Calculated properties

crystal, symmetry, system, theory, remark, result
BaAg2GeF8, "P2/m, No. 10", -, r2SCAN, -, electron Frohlich coupling 4.56; electron polaron binding 155 meV; electron polaron mass 1.7 m_e; hole Frohlich coupling 17.4; mean longitudinal polar phonon 32 meV
RbYIn2Cl6, "R3, No. 146", -, r²SCAN+rVV10, -, distance to the next valence band 0.35 eV
Mg2Rh4GaSn, "P4/mmm, No. 123", -, r2SCAN, -, resistivity times mean free path along worst axis 21.7 ×10⁻¹⁶ Ω m²
CaPtP, "Pmc2_1, No. 26", -, vdW-DF-cx, doubtful: it includes the strain energy of another functional's geometry, formation energy -1.15 eV per atom
CaRh2Sn2, "I4/mmm, No. 139", -, r2SCAN, -, bulk modulus 92 GPa
LiMg2, "P-3m1, No. 164", -, r2SCAN, -, volume 21.8 Å³ per atom
Hf3P, "P4_2/n, No. 86", -, r2SCAN, -, net magnetic moment 0.00 μB per atom
Ce3Sn5, "Cmcm, No. 63", -, r2SCAN, -, nearest neighbours (Sn–Sn) 3.06 Å; nearest neighbours (Ce–Sn) 3.16 Å
MgCo6P4, "P-6m2, No. 187", "neutral Co-site vacancy, under Co-rich conditions, 3j site with fractional coordinates 0.54, 0.46, 0", r2SCAN, -, unrelaxed formation energy 1.24 eV; change of net moment -2.6 μB
ordered Mo3Sn0.5Ge0.5, "P4/mmm, No. 123", -, r2SCAN, -, volume 15.9 Å³ per atom
MnFe3Co4, "P4/mmm, No. 123", -, r2SCAN, -, unscreened plasma energy of free electrons 5.50 eV; least unscreened plasma energy over polarisations 5.43 eV; lowest plasmon 8.92 eV; sunlight absorbed by an opaque piece 41 %; daylight through a 10 nm film 20 %; width of hyperbolic range 0.00 eV
Ba4Sn2Bi5, P2/m, (001) surface, r²SCAN+rVV10, -, surface energy 0.53 J/m²
DyPd2Si2, "I4/mmm, No. 139", "(101) face, terminated by half a plane of Dy over Pd", r2SCAN, -, outer atoms move out from slab middle (Dy) -0.37 Å
Li2AgNiF6, "P1, No. 1", -, r²SCAN+U, -, hole mass (at 14° from the normal to the ac plane) 1.3 m_e; hole mass (at 15° from c) 5.4 m_e; hole mass (at 7° from a) 8.4 m_e
Cs2BrF, "P4/nmm, No. 129", -, r²SCAN+rVV10, -, electron density of states mass 0.45 m_e; effective density of conduction states at 300 K 7.6e+18 per cm³; distance to the next conduction band 0.55 eV; hole mass 8.6 m_e; hole density of states mass 17 m_e; effective density of valence states at 300 K 1.7e+21 per cm³
V2Se3, "R-3c, No. 167", -, PBEsol+U, not the ground state; doubtful, density of states within about 0.2 eV of the Fermi level 0.851 states/eV per atom